DFT results

BiAuCl6 [P-1], (101) surface, ending in Cl over Cl and 4 Cl, from the bulk band edges
functional: HSE06
surface ionization energy: 8.7 eV

Ge2 Mg1 Mn1 O6(110) [C2/c], outermost layer O, subsurface Mn, from the bulk band edges
functional: r²SCAN+U
surface ionization energy: 5.9 eV

Au1 K2 Sb1(100) [Cmcm], outermost layer K, subsurface AuSb, from the bulk band edges
functional: r²SCAN+rVV10
surface ionization energy: 2.0 eV

Mg1 Pb4 S2 Se3(11-20) [R3m], 8.3 Å thick film
functional: LDA
remark: doubtful: the cells may differ in a second way, such as a distortion that only some of them made, so their differences needn't come from the stated change
surface ionization energy: 5.1 eV

wolframite-type scandium niobate(110), 3.7 Å thick film
functional: HSE06
surface ionization energy: 8.0 eV

ordered Cd0.25Zn0.75Se(100) [P-4m2], outermost layer Zn2Se2, subsurface CdZnSe2, from the bulk band edges
functional: r²SCAN+rVV10
surface ionization energy: 6.0 eV

Na2O2·8H2O(100) [C2/c], outermost layer H, subsurface O, from the bulk band edges
functional: HSE06
surface ionization energy: 5.5 eV

Ga1 Nb1 O6 Sr2(100) [I4/m], outermost layer half a plane of O, subsurface half a plane of O and Sr2GaNbO2, from the bulk band edges
functional: HSE06
surface ionization energy: 7.6 eV

Cu1 Ni1 O2(110) [C2/m], outermost layer O, subsurface CuNi, from the bulk band edges
functional: HSE06
surface ionization energy: 7.6 eV

Ga2S3 [Imm2], (010) surface, ending in GaS over S, from the bulk band edges
functional: r²SCAN
surface ionization energy: 6.3 eV

ilmenite-type LiNbO3 [R-3], (0001) surface
functional: r²SCAN
surface ionization energy: 7.0 eV

In1 Si1 Te3, 2D sheet, -3% equibiaxial in-plane strain
functional: PBEsol
ionization energy: 4.9 eV

DyFeO3 orthoferrite(100), outermost layer 2 O, subsurface Dy, from the bulk band edges
functional: HSE06
remark: 4f levels left out
surface ionization energy: 6.9 eV

As1 Ga1 In4 Sb4(100) [I-4m2], 4.5 Å thick film
functional: BEEF-vdW
surface ionization energy: 4.9 eV

lanthanum aluminum oxide (LaAlO3) [Imma], (121) surface plane
functional: r²SCAN
surface ionization energy: 6.4 eV

ordered In0.75Al0.25N(010) [Cm], outermost layer In3AlN4, subsurface In3AlN4, from the bulk band edges
functional: r²SCAN
surface ionization energy: 5.4 eV

K6Ti2O7 [P21/c], (001) surface, ending in O over K and TiO, from the bulk band edges
functional: r²SCAN
surface ionization energy: 5.0 eV

Ba3P4O13 [P-1], (10-1) surface, ending in Ba over Ba and O, from the bulk band edges
functional: HSE06
surface ionization energy: 6.4 eV

Cu2 O4 Zn1(111) [Fd-3m], outermost layer half a plane of Cu, subsurface O, from the bulk band edges
functional: r²SCAN
surface ionization energy: 6.3 eV

B1 Li1 O8 S2(021) [Pc], outermost layer half a plane of O, subsurface O, O (out of 3 O) and 2 O, from the bulk band edges
functional: r²SCAN
surface ionization energy: 9.5 eV

Hg4 Mg1 S1 Te4(100) [I-4m2], 9.1 Å thick film
functional: r²SCAN+D3(BJ)-ATM
surface ionization energy: 5.4 eV

CsTa3O6(SeO3)2 [P-3m1], (10-12) surface, ending in O over O and Se, from the bulk band edges
functional: HSE06
surface ionization energy: 8.6 eV

alpha-uranyl hydroxide(010), outermost layer OH, subsurface O, from the bulk band edges
functional: HSE06
surface ionization energy: 7.7 eV

Bi1 K3 O3(100) [I-43m]
functional: r²SCAN
surface ionization energy: 3.7 eV

Ag1 Ba1 F1 S1(100) [P4/nmm], outermost layer Ag1 Ba1 F1 S1, subsurface Ag1 Ba1 F1 S1, from the bulk band edges
functional: HSE06
surface ionization energy: 4.7 eV

perovskite yttrium chromite(121), outermost layer O, subsurface 3 O, from the bulk band edges
functional: HSE06
surface ionization energy: 6.7 eV

Ba4 Mg1 N6 Si2(001) [Fddd], outermost layer Ba, subsurface Ba and 2 N, from the bulk band edges
functional: r²SCAN
remark: The ionisation energy lies outside the usual range, so it may be wrong
surface ionization energy: 1.3 eV

Fe2BP3O12 [P63/m], (0001) surface, ending in Fe over 3 O, from the bulk band edges
functional: r²SCAN+U
surface ionization energy: 6.2 eV

F12 Mn3 Sr1 Tl4(100) [Im-3m], outermost layer SrMn3F8, subsurface F, from the bulk band edges
functional: HSE06
surface ionization energy: 5.1 eV

Ge1 O6 Sr1 Te1(11-22) [P312], outermost layer O, subsurface 2 O, from the bulk band edges
functional: HSE06
surface ionization energy: 8.5 eV

I1 S8 Si2 Tb3(110) [C2/c], outermost layer I, subsurface Tb, from the bulk band edges
functional: HSE06
remark: 4f levels left out
surface ionization energy: 7.0 eV

As3 Ga5 N1 P1(010) [Cm], 5.7 Å thick film
functional: HSEsol
surface ionization energy: 5.8 eV